Formula & Symmetry & Functional & Remark & Result \\
\hline
Ru$_{2}$PdO$_{4}$ & Pmn2$_{1}$ & r2SCAN & - & volume of the conventional unit cell (Z = 2) 166.3 Å³ \\
Ba3Sr5Sn16 & Pm & HSE03 & - & unit cell volume (24 atoms) 837.2 Å³ \\
HgCdSTe & Pmm2 & LDA & - & unit cell volume (8 atoms) 231.1 Å³ \\
RhNb & P2/m & PET-OMAD-S (machine-learned potential) & - & unit cell volume 92.17 Å³; number of formula units Z 3 \\
SrSnNb4O12 & P-1 & r2SCAN & - & unit cell volume 480.2 Å³; number of atoms in the cell 36 \\
CuAl2-type In$_{2}$Ag & - & PET-OMAD-S (machine-learned potential) & - & cell volume 261.0 Å³; number of atoms in the cell 12; volume per atom 21.75 Å³ \\
Mg$_{3}$Lu & Fm-3m & r2SCAN & - & volume of the conventional unit cell 378.2 Å³; number of formula units Z 4 \\
PrBr$_{2}$ & I4/mmm & rev-vdW-DF2 & - & cell volume (6 atoms) 171.2 Å³; volume per atom 28.53 Å³ \\
NbK$_{3}$O$_{4}$ & I-42m & SevenNet-l3i5 (machine-learned potential) & - & unit cell volume 359.1 Å³; number of atoms in the cell 16 \\
Sn$_{3}$PtBa & I4mm & PBE & - & conventional cell volume 277.9 Å³; number of formula units Z 2 \\
Pb$_{2}$TeO$_{5}$ & C2/m & MACE-MPA-0 (machine-learned potential) & - & cell volume (32 atoms) 600.0 Å³ \\
Pd2Si & Fm-3m & MACE-MPA-0 (machine-learned potential) & - & conventional cell volume 188.4 Å³; number of atoms in the cell 12 \\
beta-Ag$_{2}$Te & - & r2SCAN+rVV10 & - & unit cell volume (12 atoms) 269.9 Å³; volume per atom 22.49 Å³ \\
Sn$_{2}$AuCu$_{2}$Ag & I4mm & PBE & - & volume of the conventional unit cell (12 atoms) 226.7 Å³; volume per atom 18.89 Å³ \\
Pt$_{2}$ZrY & P4/mmm & PET-OMAD-S (machine-learned potential) & - & volume of the unit cell 78.20 Å³; number of atoms in the cell 4; volume per atom 19.55 Å³ \\
RuPu & Pm-3m & LDA & doubtful & cell volume V 35.59 Å³; number of formula units Z 1 \\
Cd3HgTe4 & Pmm2 & PBEsol & - & unit cell volume 274.0 Å³; number of formula units Z 1; volume per atom 34.24 Å³ \\
Al$_{6}$NbTa & P4/mmm & r2SCAN & - & volume of the unit cell 132.9 Å³; number of formula units Z 1 \\
C$_{8}$H$_{12}$S$_{4}$ & P-1 & BEEF-vdW & - & conventional cell volume 302.3 Å³; number of atoms in the cell 24 \\
AlZnY$_{2}$ & Fm-3m & HSE06 & - & cell volume V 372.7 Å³; number of formula units Z 4 \\
CaC$_{7}$ & Cmmm & r2SCAN & - & cell volume (Z = 4) 336.6 Å³ \\
Nb$_{2}$LiNaO$_{6}$ & R3 & r2SCAN & - & unit cell volume (hexagonal axes) 340.9 Å³; number of formula units Z 3; volume per atom 11.36 Å³ \\
MAX-phase GaTi$_{2}$C & - & r2SCAN & - & unit cell volume 108.9 Å³; number of formula units Z 2 \\
Cu$_{4}$ZrCd & F-43m & HSE06 & - & cell volume (24 atoms) 351.0 Å³; volume per atom 14.63 Å³ \\